Task: estimate the r2SCAN+rVV10 result for trigonal CrPdSe3 (P-31m).
Answer: unit cell volume 196.5 Å³ and number of formula units Z 2

Task: estimate the SevenNet-0 (machine-learned potential) result for tetragonal MgBa2Se2I2 (I4/mmm).
Answer: volume of the conventional unit cell (14 atoms) 499.2 Å³

Task: estimate the DFT-r2SCAN result for orthorhombic Y2OS2 (Pnma).
Answer: unit cell volume 399.2 Å³ and number of formula units Z 4

Q: What does PET-OMAD-S (machine-learned potential) give for monoclinic ordered Si0.75Ge0.25 (Cc)?
A: The volume of the unit cell (16 atoms) is 297.4 Å³.

Q: What does DFT-r2SCAN give for tetragonal InTaRu2 (P4/mmm)?
A: The unit cell volume (4 atoms) is 64.36 Å³.

Q: What does r2SCAN+U give for cubic MnRbCsF6 (F-43m)?
A: The conventional cell volume is 668.5 Å³ and the number of atoms in the cell is 36.

Task: estimate the r2SCAN+U result for tetragonal LiKO (P4/nmm).
Answer: conventional cell volume (Z = 2) 106.0 Å³

Task: estimate the DFT-HSE06 result for NiAu2CuSn2 (Immm).
Answer: cell volume V (12 atoms) 212.2 Å³ and volume per atom 17.68 Å³

Q: What does DFT-PBEsol give for Ba4Pt8As3P (C222)?
A: The cell volume is 858.3 Å³ and the number of formula units Z is 2.

Task: estimate the DFT-r2SCAN result for orthorhombic SrGeTeS (Pmn21).
Answer: cell volume V (Z = 2) 224.6 Å³

Q: What does DFT (LDA) give for Mg4Bi2O (I4/mmm)?
A: The unit cell volume (Z = 2) is 273.3 Å³.

Q: What does PET-OMat-S (machine-learned potential) give for cubic Al4PtCo3 (Im-3m)?
A: The cell volume V (Z = 2) is 200.6 Å³.

Task: estimate the DFT-PBEsol result for K2UBr6 (Fm-3m).
Answer: cell volume (Z = 4) 1245 Å³

Q: What does DFT (LDA) give for cubic CdLi2Ge (Fm-3m)?
A: The volume of the unit cell (Z = 4) is 243.1 Å³.

Task: estimate the MACE-MPA-0 (machine-learned potential) result for ZrScAg3Hg3 (Pm).
Answer: cell volume V (Z = 1) 163.4 Å³ and volume per atom 20.43 Å³

Q: What does DFT-r2SCAN give for rhombohedral Al4NiCaGe2 (R-3m)?
A: The conventional cell volume (hexagonal axes) is 454.3 Å³ and the number of formula units Z is 3.

Task: estimate the bond-order (force field) result for wurtzite zinc telluride.
Answer: conventional cell volume 109.6 Å³, number of formula units Z 2 and volume per atom 27.41 Å³

Q: What does DFT-r2SCAN give for orthorhombic ordered Cd2Mg0.5Hg0.5BeTe4 (Imm2)?
A: The unit cell volume (32 atoms) is 1013 Å³.

Task: estimate the r2SCAN+rVV10 result for orthorhombic Hf4Ge2Si4SbTe (Amm2).
Answer: unit cell volume (24 atoms) 441.8 Å³

Q: What does DFT (LDA) give for triclinic CdZnMgO3 (P1)?
A: The unit cell volume is 154.3 Å³, the number of atoms in the cell is 12 and the volume per atom is 12.86 Å³.

Task: estimate the DFT (LDA) result for tetragonal TiVCN (P4/mmm).
Answer: unit cell volume 35.53 Å³ and number of formula units Z 1

Q: What does DFT-r2SCAN give for monoclinic Ni8La15O32 (Cm)?
A: The unit cell volume (110 atoms) is 1478 Å³.

Q: What does DFT-r2SCAN give for B2 PdMg?
A: The volume of the unit cell is 31.40 Å³, the number of formula units Z is 1 and the volume per atom is 15.70 Å³.

Task: estimate the DFT-PBEsol result for tetragonal AuLaSb2 (P4/nmm).
Answer: unit cell volume (Z = 2) 202.3 Å³

Task: estimate the PET-OMAD-S (machine-learned potential) result for cubic Ni2Ti (Fd-3m).
Answer: unit-cell volume 290.5 Å³ and number of atoms in the cell 24

Task: estimate the DFT-r2SCAN result for CsAgCl2 (P4/nmm).
Answer: conventional cell volume 253.2 Å³ and number of atoms in the cell 8

Task: estimate the rVV10 result for orthorhombic C2H6IP (Pbca).
Answer: unit cell volume 1064 Å³, number of atoms in the cell 80 and volume per atom 13.29 Å³

Task: estimate the DFT (LDA) result for cubic ZnCdS2 (F-43m).
Answer: volume of the conventional unit cell 1373 Å³ and number of formula units Z 16

Task: estimate the DFT-PBEsol result for tetragonal Cd4SnSe5 (I-4).
Answer: volume of the conventional unit cell 595.3 Å³ and number of atoms in the cell 20

Q: What does SevenNet-0 (machine-learned potential) give for orthorhombic LAO (Imma)?
A: The cell volume is 222.9 Å³ and the number of atoms in the cell is 20.

Task: estimate the r2SCAN+rVV10 result for hexagonal niobium monoselenide (P63/mmc).
Answer: cell volume V 70.64 Å³ and number of formula units Z 2

Q: What does DFT-r2SCAN give for tetragonal Al4CuTa (P4/mmm)?
A: The cell volume V (6 atoms) is 106.8 Å³.